Calculated properties

Compound & Space group & Method & Result \\
\hline
RhCo$_{2}$ & No. 8 & DFT-r2SCAN & energy above hull 48 meV/atom; cohesive energy 4.94 eV/atom; states at Fermi level 0.78 per eV per atom; unenhanced Sommerfeld coefficient 5.55 mJ/(mol K²); density 10.19 g/cm³ \\
AgSrAs & No. 189 & DFT-r2SCAN & energy above hull 48 meV/atom; cohesive energy 3.39 eV/atom; states at Fermi level 0.005 per eV per atom; unenhanced Sommerfeld coefficient 0.033 mJ/(mol K²); density 6.28 g/cm³ \\
TaFe$_{2}$Te$_{3}$ & No. 11 & r2SCAN+rVV10 & energy above hull 21 meV/atom; cohesive energy 4.52 eV/atom; states at Fermi level 0.20 per eV per atom; unenhanced Sommerfeld coefficient 2.88 mJ/(mol K²); density 7.83 g/cm³; formation energy with spin-orbit coupling -0.228 eV/atom \\
InNa$_{5}$S$_{4}$ & No. 11 & DFT-r2SCAN & isochoric heat capacity (50 K) 70 J/(mol K); isochoric heat capacity (100 K) 154 J/(mol K); isochoric heat capacity (200 K) 216 J/(mol K); isochoric heat capacity (298 K) 233 J/(mol K); isochoric heat capacity (600 K) 245 J/(mol K); isochoric heat capacity (1000 K) 248 J/(mol K) \\
rutile VO$_{2}$ & - & PBEsol+DMFT & electronic heat capacity coefficient γ 20.853 mJ/(mol K²) \\
MgZn3 & Pmmn & DFT-r2SCAN & energy above hull 54 meV/atom; cohesive energy 1.60 eV/atom; states at Fermi level 0.24 per eV per atom; unenhanced Sommerfeld coefficient 2.24 mJ/(mol K²); density 5.68 g/cm³ \\
ZrRuIrSi2 & I-4m2 & PBEsol+DMFT & electronic heat capacity coefficient γ 4.655 mJ/(mol K²) \\
GeVSe$_{3}$ & No. 11 & r2SCAN+rVV10 & energy above hull 47 meV/atom; cohesive energy 4.02 eV/atom; states at Fermi level 0.08 per eV per atom; unenhanced Sommerfeld coefficient 1.00 mJ/(mol K²); density 5.52 g/cm³ \\